Computed values

With r²SCAN+SOC, we obtain for W2Co9Ni in #123 a Ni orbital magnetic moment (spin quantization axis along c) of 0.049 Bohr magnetons and a m_orb(Ni) for M ∥ a of 0.049 Bohr magnetons.
With r²SCAN shifted to the HSE06 gap+SOC, we obtain for ordered RbI0.375Br0.125Cl0.5 in #166 a long-wavelength refractive index of 1.63, an optical dielectric constant of 2.64, a RI at 589 nm of 1.65, a Δn (long-wavelength limit) of 0.006, a refractive-index anisotropy at 589 nm of 0.006 and an Abbe's number of 34.
With r²SCAN+rVV10, we obtain for Zr3N4(100) covered by Sn(100) (remark: this method failed a lab check: work of separation) a work per unit area to separate the interface into two free surfaces of 1.13 J/m^2.
Calculations on potassium arsenite in #57 with r2SCAN yield a 3p orbital population per K atom (occupied states) of 6.0, an occupied K 3p band center relative to the valence band maximum of -11.75 eV, a 4s orbital population per As atom (occupied states) of 1.3, an occupied As 4s band center relative to the valence band maximum of -6.81 eV, a 4p orbital population per As atom (occupied states) of 1.8 and an occupied As 4p band center relative to the valence band maximum of -3.41 eV.
Calculations on Cu2Ga3 in #164 (+2.25% strain applied along the [0001] axis) with PBEsol (remark: without LO-TO splitting) yield a highest optical phonon frequency at Γ of 212 1/cm.
With r2SCAN, we obtain for ZrFeIrIn in #216 a computed band gap with SOC of 0.00 eV.
Calculations on AuHg3Br in #166 with r²SCAN+rVV10 yield a bulk resistivity times mean free path along the axis where the product is largest of 38.7 ×10⁻¹⁶ Ω m².
With HSE06+SOC, we obtain for the GaSb0.9375As0.0625/AlAs heterojunction, pseudomorphic on In0.875Ga0.125As0.1875P0.8125(001) an Ec(AlAs) - Ec(GaAs0.0625Sb0.9375) of -0.283 eV, an Ev(GaAs0.0625Sb0.9375) - Ev(AlAs) of 1.28 eV, a computed band gap Eg of GaSb0.9375As0.0625 of 0.670 eV and a computed band gap Eg of AlAs of 1.67 eV.
With r²SCAN with HSE06 band edges, we obtain for the O vacancy (VO) in beta-BaHf(PO4)2 (2d site at (1/3, 2/3, 0.06)) (remark: further charges may be stable; The perfect crystal gains by a distortion that a defect or a carrier set off in another calculation, so it is probably unstable at 0 K, and these numbers are for the undistorted form; From another starting structure this defect rearranged the whole cell, so a lower form exists, its energies are upper limits, and its levels may be wrong) an E(+2/+1) - E_VBM of 2.12 eV, an E_CBM - E(+2/+1) of 4.14 eV, an E(+1/0) - E_VBM of 2.76 eV and a donor ionization energy (+1/0) of 3.50 eV.
With r²SCAN+rVV10, we obtain for tin selenide in #42 a zz component of the Sn electric-field-gradient tensor in its principal axis system of -12.6 ×10²¹ V/m², an asymmetry parameter η of the Sn EFG tensor of 0.15, a zz component of the Se electric-field-gradient tensor in its principal axis system of -2.98 ×10²¹ V/m² and an asymmetry parameter η of the Se EFG tensor of 0.58.
With r2SCAN, we obtain for HfCoAs in #62 a formation energy per atom of -0.77 eV/atom.
With BEEF-vdW, we obtain for ScCo4Sb2(1 0 0) surface in #136 (thickness t = 3.6 Å) a total magnetic moment per atom of 0.96 μB/atom.
With v2-sregTM, we obtain for Ba2AsTaO6 in #225 an electron effective mass of 0.69 m0.
Calculations on Ba2Sr2AsSbCl2 in #10 with PBEsol yield a Hill-averaged shear modulus GH of 15.28 GPa, a Young's modulus E in the Hill approximation of 38.36 GPa, a Poisson's ratio (Hill) of 0.255, a speed of sound (longitudinal, polycrystalline) of 3.287 km/s and a transverse acoustic velocity vT in polycrystalline form of 1.885 km/s.
Calculations on the neutral Zn vacancy (VZn) (site 3 of 3) in La2Zn4Ga3Sn in #115 (supercell of 30 atoms) with r2SCAN yield a mean outward relaxation of the nearest neighbours around the defect of -0.170 Å and a largest displacement of a host atom of 0.332 Å.
With r2SCAN, we obtain for SmFe4Al8 in I4/mmm an imaginary part of the dielectric constant due to interband transitions at 3 eV of 16 and an imaginary part of the dielectric constant due to interband transitions at 5 eV of 13.